First-principles data

At the r²SCAN+U level, tetragonal Cl3 K1 Mn1 (P4/mbm, No. 127) shows a unit cell volume (10 atoms) of 250.4 Å³. At the r²SCAN+rVV10 level, Ge4Sb2Te5Se (Pm) shows a conventional cell volume of 353.9 Å³ and a number of atoms in the cell of 12. At the r2SCAN level, monoclinic Ba2 In1 Te4 (P2$_{1}$/m, No. 11) shows a conventional cell volume (14 atoms) of 544.1 Å³. At the r²SCAN+D4 level, rhombohedral Hg1 O4 U1 (R-3m, No. 166) shows a volume of the unit cell (hexagonal axes) of 233.5 Å³, a number of atoms in the cell of 18 and a volume per atom of 12.97 Å³. According to r2SCAN, Cu2MgGeTe4 (I-4) has a unit-cell volume of 455.5 Å³ and a number of formula units Z of 2. At the r²SCAN+D3 level, orthorhombic H2 N1 Na1 (Amm2, No. 38) shows a unit cell volume of 70.08 Å³, a number of formula units Z of 2 and a volume per atom of 8.760 Å³. According to r2SCAN, trigonal Cs1 Mo2 O8 Y1 (P-3m1, No. 164) has a unit cell volume (Z = 1) of 256.1 Å³ and a volume per atom of 21.34 Å³. According to GFN1-xTB (tight binding), rhombohedral Al6 As3 Ga1 P4 (R3m, No. 160) has a cell volume (hexagonal axes) of 907.5 Å³, a number of formula units Z of 3 and a volume per atom of 21.61 Å³. According to r2SCAN, orthorhombic La2 Mg3 Sn4 (Cmce, No. 64) has a volume of the conventional unit cell (36 atoms) of 958.0 Å³. According to r2SCAN, CaTiN2 (Pmmn) has a unit cell volume (8 atoms) of 106.8 Å³. At the PBE level, trigonal Mo1 N2 Zr1 (P-3m1, No. 164) shows a unit-cell volume of 45.19 Å³ and a number of atoms in the cell of 4. At the r²SCAN+rVV10 level, tetragonal Cu4 O5 Sc1 (I4/m, No. 87) shows a unit cell volume of 193.8 Å³ and a number of atoms in the cell of 20. At the GFN1-xTB (tight binding) level, monoclinic Ga1 In1 N2 (Cm, No. 8) shows a volume of the unit cell of 238.8 Å³, a number of formula units Z of 4 and a volume per atom of 14.92 Å³. According to optB88-vdW, monoclinic Au3 Cu1 Sn4 (C2/m, No. 12) has a volume of the conventional unit cell of 366.6 Å³ and a number of formula units Z of 2. According to SevenNet-0 (machine-learned potential), hcp Mg (P6$_{3}$/mmc, No. 194) has a conventional cell volume of 45.91 Å³ and a number of atoms in the cell of 2. According to PBEsol, tetragonal Al1 Fe6 Ge1 (P4/mmm, No. 123) has a unit cell volume of 92.91 Å³, a number of formula units Z of 1 and a volume per atom of 11.61 Å³. According to r²SCANh+SOC, cubic I1 Na1 O6 Sr2 (Fm-3m, No. 225) has a unit cell volume of 528.3 Å³ and a number of formula units Z of 4. According to PBEsol, orthorhombic H1 Na1 O1 (Pbcm, No. 57) has a cell volume V of 114.2 Å³, a number of atoms in the cell of 12 and a volume per atom of 9.515 Å³. At the r2SCAN level, tetragonal C1 Fe1 Pd1 Sc2 (P4/mmm, No. 123) shows a unit cell volume of 75.95 Å³, a number of formula units Z of 1 and a volume per atom of 15.19 Å³. According to PET-MAD-S 1.6 (machine-learned potential), rock-salt TaC (Fm-3m) has a cell volume (Z = 4) of 88.77 Å³. At the r²SCAN+SOC level, BeZnSi2Sb4 (I-4) shows a unit cell volume (Z = 2) of 415.8 Å³ and a volume per atom of 25.99 Å³. According to LDA, orthorhombic Cl2 Co1 F2 Fe1 (Cmmm, No. 65) has a volume of the conventional unit cell of 166.1 Å³ and a number of formula units Z of 2. According to HSE06, Mg3HgS2Br4 (C2/m) has a conventional cell volume (20 atoms) of 555.8 Å³ and a volume per atom of 27.79 Å³. At the SevenNet-0+D3(BJ) (machine-learned potential) level, monoclinic Al2 In3 N8 Y3 (Cm, No. 8) shows a unit cell volume (32 atoms) of 394.6 Å³.